At the r²SCAN level, the a-HfO2–NbSb interface (remark: a learned potential made the glass; this method failed a lab check: effective work function on HfO₂) shows an EWF of 4.309 eV.

At the r2SCAN+rVV10 level, PTe2Ti2 (R-3m) (remark: metallic, and in good metals electrons carry most of the heat) shows a K/μ of 1.61, a longitudinal wave velocity of 3.80 km s⁻¹, a S-wave velocity V_S of 2.22 km s⁻¹, an average sound velocity of 2.46 km s⁻¹, a Debye temp. of 261 K and a lower limit of lattice thermal conductivity of 0.58 W/(m·K).

According to r²SCAN, the (10-14) surface of BaSrO2 (R-3m) has a specific surface energy of 0.47 J m⁻².

At the r2SCAN with spin–orbit coupling level, Pd2Sb (Cmc21) (remark: The undoped crystal's own electrons and holes change the coefficient by 10 μV/K or more up to 10²¹ per cm³ at 300 K, up to 10²¹ at 600 K and up to 10²¹ at 900 K, and the second set's often at heavier doping and lower temperature too. Those values, of which some even have their sign reversed, hang on the overlap, and on giving electrons and holes the same relaxation time. HSE06 gives these bands no gap) shows a relaxation-time-normalized electrical conductivity of the undoped crystal at 300 K of 190 ×10¹⁸ per Ω m s, a relaxation-time-normalized electrical conductivity of the undoped crystal at 600 K of 190 ×10¹⁸ per Ω m s and a relaxation-time-normalized electrical conductivity of the undoped crystal at 900 K of 190 ×10¹⁸ per Ω m s.

At the r2SCAN+D4 with the gap of HSE06, with independent particles level, rhombohedral Sb2Te3 shows an extinction coefficient k of the film at 248 nm of 1.99 and a film refractive index at 248 nm of 0.68.

According to r2SCAN+rVV10, Cu2HgSSiTe3 (Cm) has a nearest-neighbour bond length d(Si–S) of 2.16 Å, a nearest-neighbour bond length d(Cu–S) of 2.27 Å, a nearest-neighbour bond length d(Si–Te) of 2.54 Å and a nearest-neighbour bond length d(Hg–S) of 2.75 Å.

At the r²SCAN level, CuNbTi (P4/nmm) shows an ε″ (interband, 0.5 eV) of 40, an ε″ (interband, 0.75 eV) of 39, an ε″ (interband, 1 eV) of 30, an ε″ (interband, 1.25 eV) of 46, an ε″ (interband, 1.5 eV) of 37 and an ε″ (interband, 2 eV) of 26.

According to HSE06+D3(BJ), TaW3Se8 (Pmm2) has an average DOS within approximately ±0.4 eV of the Fermi level of 0.188 states/eV per atom.

At the r2SCAN+U and PBEsol+U level, IrNiO6Sr2 (P1) shows a highest infrared-active longitudinal optical mode frequency of 758 cm⁻¹.

At the r²SCAN level, AuMg6Rh2 (P-3m1) shows an ε″ (interband, 3 eV) of 12 and an ε″ (interband, 5 eV) of 4.4.

At the r2SCAN+rVV10 level, Fm-3m CaSe(100) on Pnma Ca2SiO4(100) shows an interfacial work of separation of 0.674 J m⁻², a minimum interfacial distance of 2.30 Å and an interface dipole Δ of 1.95 eV.

According to r²SCAN, B2CCo2Sc (I4/mmm) has an ε″ (interband, 3 eV) of 9.9 and an ε″ (interband, 5 eV) of 7.7.